Calculated properties

At the r²SCAN level, Zn2RuLa2 in C2/m, monoclinic shows a states at the Fermi level per eV per atom of its element (La 5d) of 0.90, a states at the Fermi level per eV per atom of its element (La 4f) of 0.082, a states at the Fermi level per eV per atom of its element (Ru 4d) of 0.48 and a states at the Fermi level per eV per atom of its element (Zn 3d) of 0.011. At the r²SCAN level, ZrRhIrPt in Pmmm shows a states at the Fermi level per eV per atom of its element (Zr 4d) of 0.20, a states at the Fermi level per eV per atom of its element (Rh 4d) of 0.62, a states at the Fermi level per eV per atom of its element (Ir 5d) of 0.60 and a states at the Fermi level per eV per atom of its element (Pt 5d) of 0.34. At the r²SCAN level, AlIr2Sr2 in Immm, orthorhombic shows a states at the Fermi level per eV per atom of its element (Sr 4d) of 0.22, a states at the Fermi level per eV per atom of its element (Ir 5d) of 0.40 and a states at the Fermi level per eV per atom of its element (Al 3p) of 0.25. According to r²SCAN, Y2Ni4Ge3Si in P-4m2 has a states at the Fermi level per eV per atom of its element (Y 4d) of 0.61, a states at the Fermi level per eV per atom of its element (Ni 3d) of 0.58, a states at the Fermi level per eV per atom of its element (Ge 4s) of 0.023, a states at the Fermi level per eV per atom of its element (Ge 4p) of 0.35 and a states at the Fermi level per eV per atom of its element (Si 3p) of 0.21. At the r²SCAN level, CoMnScP2 in I-4m2, tetragonal shows a states at the Fermi level per eV per atom of its element (Sc 3d) of 0.51, a states at the Fermi level per eV per atom of its element (Mn 3d) of 0.93, a states at the Fermi level per eV per atom of its element (Co 3d) of 0.45 and a states at the Fermi level per eV per atom of its element (P 3p) of 0.098. According to r²SCAN, Ti2CoIr2PdAl2 in P-4m2 has a states at the Fermi level per eV per atom of its element (Ti 3d) of 0.66, a states at the Fermi level per eV per atom of its element (Co 3d) of 0.28, a states at the Fermi level per eV per atom of its element (Ir 5d) of 0.33, a states at the Fermi level per eV per atom of its element (Pd 4d) of 0.41 and a states at the Fermi level per eV per atom of its element (Al 3p) of 0.25. At the r²SCAN level, BiPt12Mg3 in P4/mmm, tetragonal shows a states at the Fermi level per eV per atom of its element (Pt 5d) of 0.81, a states at the Fermi level per eV per atom of its element (Bi 6s) of 0.015 and a states at the Fermi level per eV per atom of its element (Bi 6p) of 0.15. According to r²SCAN, Ca3Pt3Ga in Cmcm has a states at the Fermi level per eV per atom of its element (Ca 3d) of 0.25, a states at the Fermi level per eV per atom of its element (Pt 5d) of 0.20, a states at the Fermi level per eV per atom of its element (Ga 4s) of 0.086 and a states at the Fermi level per eV per atom of its element (Ga 4p) of 0.53. At the r²SCAN level, Ca2Au7Zn in P-4m2 shows a states at the Fermi level per eV per atom of its element (Ca 3d) of 0.36, a states at the Fermi level per eV per atom of its element (Au 5d) of 0.081 and a states at the Fermi level per eV per atom of its element (Zn 3d) of 0.008. At the r2SCAN+rVV10 level, PtSiBi in R-3m, rhombohedral shows a states at the Fermi level per eV per atom of its element (Pt 5d) of 0.13, a states at the Fermi level per eV per atom of its element (Si 3p) of 0.22, a states at the Fermi level per eV per atom of its element (Bi 6s) of 0.021 and a states at the Fermi level per eV per atom of its element (Bi 6p) of 0.44. At the r²SCAN level, Ag3OF2 in Pnma, orthorhombic shows a states at the Fermi level per eV per atom of its element (Ag 4d) of 0.34, a states at the Fermi level per eV per atom of its element (O 2p) of 0.68 and a states at the Fermi level per eV per atom of its element (F 2p) of 0.10. According to r²SCAN, Ag3Mg5 in I4/mcm, tetragonal has a states at the Fermi level per eV per atom of its element (Ag 4d) of 0.012. At the r2SCAN+rVV10 level, La2SeS in P4/mmm, tetragonal shows a states at the Fermi level per eV per atom of its element (La 5d) of 0.85, a states at the Fermi level per eV per atom of its element (La 4f) of 0.22, a states at the Fermi level per eV per atom of its element (Se 4p) of 0.064 and a states at the Fermi level per eV per atom of its element (S 3p) of 0.066. At the r²SCAN level, GaY2Si3 in Imm2, orthorhombic shows a states at the Fermi level per eV per atom of its element (Y 4d) of 0.44, a states at the Fermi level per eV per atom of its element (Ga 4s) of 0.081, a states at the Fermi level per eV per atom of its element (Ga 4p) of 0.17 and a states at the Fermi level per eV per atom of its element (Si 3p) of 0.17. According to r2SCAN+rVV10, Lu2Cs2Sb2S in I4/mmm, tetragonal has a states at the Fermi level per eV per atom of its element (Lu 5d) of 0.075, a states at the Fermi level per eV per atom of its element (Lu 4f) of 0.003, a states at the Fermi level per eV per atom of its element (Sb 5s) of 0.005, a states at the Fermi level per eV per atom of its element (Sb 5p) of 0.60 and a states at the Fermi level per eV per atom of its element (S 3p) of 0.049. According to r²SCAN, Ni12SiB5 in Immm has a states at the Fermi level per eV per atom of its element (Ni 3d) of 0.55, a states at the Fermi level per eV per atom of its element (Si 3p) of 0.43 and a states at the Fermi level per eV per atom of its element (B 2p) of 0.24.